DFT results

Mg2Mn(PO4)2 (space group P21/c), at 300 K
functional: r2SCAN+U
frequency ω at which the normalized cumulative κ_L of 100 nm grains reaches 50%: 80 cm⁻¹
frequency ω at which the normalized cumulative κ_L of 100 nm grains reaches 90%: 205 cm⁻¹

ordered In0.5Ga0.5Se (space group P3m1)
functional: r2SCAN
directionally averaged hole effective mass (harmonic mean): 0.282 m_e

HgU2I6 (space group P-31m)
functional: r2SCAN+rVV10
total magnetic moment per atom: 0.67 μB per atom

Ti5NiRh4 (space group P4/mmm)
functional: r2SCAN
average Bader charge of Ti: 1.41 e
average Bader charge of Ni: -1.19 e
average Bader charge of Rh: -1.47 e